Computed values

CuBSeS in I2₁2₁2₁, at 600 kelvin; DFT (r2SCAN); median mean free path Λ of thermal energy carriers: 51 nm; median group velocity of heat-carrying phonons: 3.1 km/s; median phonon scattering time for heat-carrying modes: 14 ps
PtInF6 in P-1, at 300 K; DFT (r2SCAN); median mean free path Λ of thermal energy carriers: 17 nm; median group velocity of heat-carrying phonons: 2.6 km/s; median phonon scattering time for heat-carrying modes: 6.6 ps
Zn3BeSe4 in P-43m, at 600 K; DFT (r2SCAN); median mean free path Λ of thermal energy carriers: 55 nm; median group velocity of heat-carrying phonons: 2.2 km/s; median phonon scattering time for heat-carrying modes: 21 ps
Lu₄Zr₃O₁₂ in P1̄, at 600 kelvin; DFT (r2SCAN); median mean free path Λ of thermal energy carriers: 23 nm; median group velocity of heat-carrying phonons: 2.9 km/s; median phonon scattering time for heat-carrying modes: 6.4 ps
Na2Ta4O11 in R-3c, at 300 K; DFT (r2SCAN); median mean free path Λ of thermal energy carriers: 5.1 nm; median group velocity of heat-carrying phonons: 2.6 km/s; median phonon scattering time for heat-carrying modes: 2.2 ps
Li7SbO6 in R3, at 300 K; DFT (r2SCAN); median mean free path Λ of thermal energy carriers: 25 nm; median group velocity of heat-carrying phonons: 4.2 km/s; median phonon scattering time for heat-carrying modes: 6.2 ps
K₂Mn₃S₄ in P2/c, at 300 kelvin; DFT (r2SCAN); median mean free path Λ of thermal energy carriers: 11 nm; median group velocity of heat-carrying phonons: 2.2 km/s; median phonon scattering time for heat-carrying modes: 4.4 ps
Ba₂PN₃ in P1̄, at 300 kelvin; DFT (r2SCAN); median mean free path Λ of thermal energy carriers: 13 nm; median group velocity of heat-carrying phonons: 2.4 km/s; median phonon scattering time for heat-carrying modes: 4.9 ps
UTiNb₂O₁₀ in Fddd, at 300 kelvin; DFT (r2SCAN); median mean free path Λ of thermal energy carriers: 5.6 nm; median group velocity of heat-carrying phonons: 2.3 km/s; median phonon scattering time for heat-carrying modes: 3.3 ps
Ba₄AgCuO₆ in Cmcm, at 300 kelvin; DFT (r2SCAN); median mean free path Λ of thermal energy carriers: 34 nm; median group velocity of heat-carrying phonons: 2.3 km/s; median phonon scattering time for heat-carrying modes: 15 ps
LaFe₂SnO₆ in P1, at 600 kelvin; r2SCAN+U; median mean free path Λ of thermal energy carriers: 25 nm; median group velocity of heat-carrying phonons: 2.9 km/s; median phonon scattering time for heat-carrying modes: 7.1 ps
YCu2ScTe4 in P2/m, at 300 K; r2SCAN+rVV10; median mean free path Λ of thermal energy carriers: 33 nm; median group velocity of heat-carrying phonons: 1.8 km/s; median phonon scattering time for heat-carrying modes: 15 ps